Ir3Rh [Pm-3m] by N12 => cell volume 55.97 Å³, number of atoms in the cell 4
Au3Ag2 [I4/mmm] by DFT (PBEsol) => cell volume 168.1 Å³, number of formula units Z 2
LiIn5 [P4/mmm] by DFT (PBEsol) => cell volume (6 atoms) 141.3 Å³
Sn3STe2 [P-3m1] by DFT (PBEsol) => cell volume 170.2 Å³, number of atoms in the cell 6, volume per atom 28.37 Å³
LiBeAs [P63/mmc] by PET-OMat-S (machine-learned potential) => cell volume (Z = 2) 78.75 Å³
(C3N3Cl3)(CCl4)3 [R3m] by r2SCAN+D4 => cell volume (hexagonal axes, Z = 3) 1863 Å³
γ-GaSe by r2SCAN+D3(BJ) => cell volume (hexagonal axes, Z = 6) 293.8 Å³, volume per atom 24.48 Å³
InGaAsSb [R3m] by PET-MAD-S 1.6 (machine-learned potential) => cell volume (hexagonal axes) 345.9 Å³, number of formula units Z 3